Q: What does HSE06, on the structure from r2SCAN, of the electrons alone, at long wavelengths give for hexagonal gadolinium indate?
A: The birefringence at the HSE06 level is 0.019 and the n$_{HSE06}$ is 1.976.

Q: What does HSE06, on the structure from r2SCAN, of the electrons alone, at long wavelengths give for GdAu$_3$O$_6$ in No. 15?
A: The birefringence at the HSE06 level is 0.281 and the n$_{HSE06}$ is 2.392.